Simulation summary

compound; symmetry; theory; net magnetic moment [μB/formula unit]
LaPd2Sb2; P4/nmm; DFT (r2SCAN); 0.00
orthorhombic YScZn; Pnma; r2SCAN+rVV10; 0.00